We ran r2SCAN on YIn4N5 (space group #31) and found that its net magnetic moment μ is 0.0 μ_B/atom. We ran r2SCAN on CuMn4GaSe8 (space group F-43m) and found that its net magnetic moment μ is 1.1 μ_B/atom. We ran r2SCAN on La3RhSi3 (space group #12) and found that its net magnetic moment μ is 0.0 μ_B/atom. When NbV7O8 (space group Cmm2) is calculated with HSE06, the net magnetic moment μ is 0.0 μ_B/atom. When EuIr2Si2 (space group #139) is calculated with BEEF-vdW, the net magnetic moment μ is 1.4 μ_B/atom. When Sc5SbSe4 (space group #71) is calculated with r²SCAN+rVV10, the net magnetic moment μ is 0.0 μ_B/atom. When Zn2GeS4 (space group #121) is calculated with r2SCAN, the net magnetic moment μ is 0.0 μ_B/atom. We ran r2SCAN on Gd3Bi2O8 (space group #8) and found that its net magnetic moment μ is 0.0 μ_B/atom. When Cu7Sn6 (space group #155) is calculated with r2SCAN, the net magnetic moment μ is 0.0 μ_B/atom. We ran r2SCAN on Li17Zr9N17 (space group Cm) and found that its net magnetic moment μ is 0.0 μ_B/atom. When RbCoF3 (space group Pm-3m) is calculated with MS2 (remark: in its own antiferromagnetic order), the net magnetic moment μ is 0.0 μ_B/atom. We ran vdW-DF-cx on hcp Dy (remark: 4f moments left out) and found that its net magnetic moment μ is 0.0 μ_B/atom. In the lab, Dy (P63/mmc) shows a saturation moment per atom of 10 μB (hcp, 0 K). When Ga2MoO5 (space group #58) is calculated with r2SCAN, the net magnetic moment μ is 0.0 μ_B/atom. When copper metaborate CuB2O4 is calculated with r²SCANh, the net magnetic moment μ is 0.1 μ_B/atom. We ran WC on HfMnPtRh (space group #216) and found that its net magnetic moment μ is 1.1 μ_B/atom. When Nb4FeRu5 (space group #12) is calculated with r2SCAN, the net magnetic moment μ is 0.2 μ_B/atom. We ran r²SCAN+rVV10 on Y2MnBBi (space group #63) and found that its net magnetic moment μ is 0.0 μ_B/atom. When CaNi5In (space group #166) is calculated with r2SCAN, the net magnetic moment μ is 0.0 μ_B/atom. We ran r2SCAN on YGe (space group #141) and found that its net magnetic moment μ is 0.1 μ_B/atom. When CrB2 (space group #65) (spins parallel) is calculated with r2SCAN, the net magnetic moment μ is 0.6 μ_B/atom. We ran r²SCAN+rVV10 on Cu3GeS4 (space group #215) and found that its net magnetic moment μ is 0.0 μ_B/atom. When Cs3SrNp2O9 (space group #156) is calculated with r²SCAN+U, the net magnetic moment μ is 0.1 μ_B/atom. When MgCr4S8 (space group #216) is calculated with r2SCAN, the net magnetic moment μ is 0.8 μ_B/atom. We ran r2SCAN on Sc8ZnGa2 (space group #12) and found that its net magnetic moment μ is 0.0 μ_B/atom. When LiPuSe2 (space group #166) is calculated with r2SCAN, the net magnetic moment μ is 1.2 μ_B/atom. We ran r2SCAN on ZrTi2Si (space group #141) and found that its net magnetic moment μ is 0.0 μ_B/atom. We ran LDA on PtFeCo6 (space group Cmmm) and found that its net magnetic moment μ is 1.5 μ_B/atom. We ran r2SCAN on K2RuO3 (space group #176) and found that its net magnetic moment μ is 0.0 μ_B/atom. When Li5Cu2Al2 (space group P-3m1) is calculated with r2SCAN, the net magnetic moment μ is 0.0 μ_B/atom. When CaMg14MnO16 (space group #47) is calculated with r²SCAN+U, the net magnetic moment μ is 0.0 μ_B/atom. When K2MnGeF6 (space group #148) is calculated with WC, the net magnetic moment μ is 0.5 μ_B/atom. We ran r²SCAN+rVV10 on C16H22N4NiO10S2 (space group #2) and found that its net magnetic moment μ is 0.0 μ_B/atom.